DFT results

We ran r2SCAN meta-GGA on Sc<sub>5</sub>Cu<sub>2</sub>Al<sub>4</sub> (space group #55) and found that its energy above hull is 0.0 meV/atom, its cohesive energy is 4.31 eV/atom, its states at Fermi level is 0.58 per eV per atom, its unenhanced Sommerfeld coefficient is 15.1 mJ/(mol K²) and its density is 3.82 g/cm³.

When ZnGa2Al3 (space group P-1) is calculated with r2SCAN meta-GGA, the energy above hull is 76 meV/atom, the cohesive energy is 2.91 eV/atom, the states at Fermi level is 0.35 per eV per atom, the unenhanced Sommerfeld coefficient is 4.98 mJ/(mol K²) and the density is 4.91 g/cm³.

When Hf3Fe4P4 (space group Immm) is calculated with r2SCAN meta-GGA, the energy above hull is 72 meV/atom, the cohesive energy is 5.49 eV/atom, the states at Fermi level is 0.58 per eV per atom, the unenhanced Sommerfeld coefficient is 15.0 mJ/(mol K²), the density is 9.62 g/cm³ and the formation energy with spin-orbit coupling is -0.822 eV/atom.

When Dy3Ir3Ga8 (space group Immm) is calculated with r2SCAN meta-GGA (remark: 4f levels left out), the energy above hull is 57 meV/atom, the states at Fermi level is 0.43 per eV per atom, the unenhanced Sommerfeld coefficient is 14.3 mJ/(mol K²), the density is 10.79 g/cm³ and the formation energy with spin-orbit coupling is -0.749 eV/atom.

When ScTi<sub>2</sub>AlN (space group #123) is calculated with r2SCAN meta-GGA, the energy above hull is 72 meV/atom, the cohesive energy is 5.41 eV/atom, the states at Fermi level is 0.77 per eV per atom, the unenhanced Sommerfeld coefficient is 9.05 mJ/(mol K²) and the density is 4.06 g/cm³.

When FeCoPt<sub>2</sub> (space group #65) is calculated with r2SCAN meta-GGA, the energy above hull is 34 meV/atom, the cohesive energy is 5.45 eV/atom, the states at Fermi level is 0.62 per eV per atom, the unenhanced Sommerfeld coefficient is 5.88 mJ/(mol K²), the density is 15.35 g/cm³ and the formation energy with spin-orbit coupling is -0.245 eV/atom.

We ran r2SCAN meta-GGA on Au<sub>2</sub>AgIn (space group #59) and found that its energy above hull is 20 meV/atom, its cohesive energy is 3.19 eV/atom, its states at Fermi level is 0.28 per eV per atom, its unenhanced Sommerfeld coefficient is 2.64 mJ/(mol K²), its density is 13.92 g/cm³ and its formation energy with spin-orbit coupling is -0.157 eV/atom.

We ran r²SCAN+rVV10 on SrSn2P2 (space group P-3m1) and found that its energy above hull is 38 meV/atom, its cohesive energy is 3.78 eV/atom, its states at Fermi level is 0.016 per eV per atom, its unenhanced Sommerfeld coefficient is 0.20 mJ/(mol K²), its density is 4.72 g/cm³ and its formation energy with spin-orbit coupling is -0.579 eV/atom.

When SrMg<sub>9</sub>Ag<sub>2</sub> (space group #141) is calculated with r2SCAN meta-GGA, the energy above hull is 0.0 meV/atom, the cohesive energy is 2.04 eV/atom, the states at Fermi level is 0.50 per eV per atom, the unenhanced Sommerfeld coefficient is 14.2 mJ/(mol K²) and the density is 3.08 g/cm³.

When Mg<sub>2</sub>Rh<sub>5</sub>Si<sub>2</sub>Sb (space group #127) is calculated with r2SCAN meta-GGA, the energy above hull is 37 meV/atom, the cohesive energy is 4.97 eV/atom, the states at Fermi level is 0.26 per eV per atom, the unenhanced Sommerfeld coefficient is 6.2 mJ/(mol K²), the density is 8.04 g/cm³ and the formation energy with spin-orbit coupling is -0.719 eV/atom.

When ScB12C2 (space group Imma) is calculated with r2SCAN meta-GGA, the energy above hull is 5 meV/atom, the cohesive energy is 6.50 eV/atom, the states at Fermi level is 0.07 per eV per atom, the unenhanced Sommerfeld coefficient is 2.4 mJ/(mol K²) and the density is 3.02 g/cm³.

We ran r²SCAN+rVV10 on Ag2GaSnTe4 (space group Fmm2) and found that its energy above hull is 85 meV/atom, its cohesive energy is 3.03 eV/atom, its states at Fermi level is 0.24 per eV per atom, its unenhanced Sommerfeld coefficient is 4.48 mJ/(mol K²), its density is 5.86 g/cm³ and its formation energy with spin-orbit coupling is -0.164 eV/atom.

We ran r2SCAN meta-GGA on Cu3MnGa2Se6 (space group Fdd2) and found that its energy above hull is 5 meV/atom, its cohesive energy is 3.55 eV/atom, its states at Fermi level is 0.25 per eV per atom, its unenhanced Sommerfeld coefficient is 7.1 mJ/(mol K²) and its density is 5.41 g/cm³.

We ran r2SCAN meta-GGA on B2 RuGa and found that its energy above hull is 5 meV/atom, its cohesive energy is 4.89 eV/atom, its states at Fermi level is 0.88 per eV per atom, its unenhanced Sommerfeld coefficient is 4.14 mJ/(mol K²) and its density is 10.52 g/cm³.

When WAlSi (space group #107) is calculated with r2SCAN meta-GGA, the energy above hull is 68 meV/atom, the cohesive energy is 5.59 eV/atom, the states at Fermi level is 0.47 per eV per atom, the unenhanced Sommerfeld coefficient is 3.33 mJ/(mol K²), the density is 9.27 g/cm³ and the formation energy with spin-orbit coupling is -0.169 eV/atom.

We ran r2SCAN meta-GGA on Ti<sub>3</sub>NiPd<sub>2</sub> (space group #65) and found that its energy above hull is 50 meV/atom, its cohesive energy is 4.94 eV/atom, its states at Fermi level is 0.96 per eV per atom, its unenhanced Sommerfeld coefficient is 13.62 mJ/(mol K²) and its density is 7.79 g/cm³.

We ran r2SCAN meta-GGA on Ba2AgSn7 (space group P-4m2) and found that its energy above hull is 101 meV/atom, its cohesive energy is 3.31 eV/atom, its states at Fermi level is 0.37 per eV per atom, its unenhanced Sommerfeld coefficient is 8.8 mJ/(mol K²), its density is 6.42 g/cm³ and its formation energy with spin-orbit coupling is -0.330 eV/atom.

When Ce<sub>2</sub>PtP<sub>2</sub>O (space group #12) is calculated with r2SCAN meta-GGA, the energy above hull is 11 meV/atom, the cohesive energy is 5.92 eV/atom, the states at Fermi level is 0.96 per eV per atom, the unenhanced Sommerfeld coefficient is 13.62 mJ/(mol K²), the density is 7.86 g/cm³ and the formation energy with spin-orbit coupling is -2.038 eV/atom.

When Ni<sub>8</sub>Pt (space group #139) is calculated with r2SCAN meta-GGA, the energy above hull is 8 meV/atom, the cohesive energy is 4.80 eV/atom, the states at Fermi level is 1.19 per eV per atom, the unenhanced Sommerfeld coefficient is 25.20 mJ/(mol K²), the density is 11.02 g/cm³ and the formation energy with spin-orbit coupling is -0.030 eV/atom.

We ran r2SCAN meta-GGA on BaNdMn<sub>2</sub>O<sub>5</sub> (space group #123) and found that its energy above hull is 0.0 meV/atom, its states at Fermi level is 0.08 per eV per atom, its unenhanced Sommerfeld coefficient is 1.80 mJ/(mol K²), its density is 6.52 g/cm³ and its net moment without 4f moments is 0.00 μB per formula unit.

We ran r2SCAN meta-GGA on La<sub>3</sub>Mg<sub>2</sub>Ag (space group #65) and found that its energy above hull is 16 meV/atom, its cohesive energy is 3.18 eV/atom, its states at Fermi level is 0.78 per eV per atom, its unenhanced Sommerfeld coefficient is 10.98 mJ/(mol K²) and its density is 5.27 g/cm³.

We ran r2SCAN meta-GGA on Mg2RhPd9 (space group P4/mmm) and found that its energy above hull is 38 meV/atom, its cohesive energy is 4.11 eV/atom, its states at Fermi level is 1.03 per eV per atom, its unenhanced Sommerfeld coefficient is 29.2 mJ/(mol K²) and its density is 10.23 g/cm³.

When Tm<sub>2</sub>Ni<sub>3</sub>B<sub>6</sub> (space group #65) is calculated with r2SCAN meta-GGA, the energy above hull is 0.0 meV/atom, the states at Fermi level is 0.33 per eV per atom, the unenhanced Sommerfeld coefficient is 8.6 mJ/(mol K²), the density is 8.59 g/cm³ and the net moment without 4f moments is 0.50 μB per formula unit.

When LiCm<sub>2</sub>IrO<sub>6</sub> (space group #14) is calculated with r2SCAN meta-GGA, the energy above hull is 0.0 meV/atom, the cohesive energy is 5.79 eV/atom, the states at Fermi level is 0.16 per eV per atom, the unenhanced Sommerfeld coefficient is 0.47 ×10⁻⁴ k_B/K per atom, the density is 11.04 g/cm³ and the net moment is 12 μB per formula unit.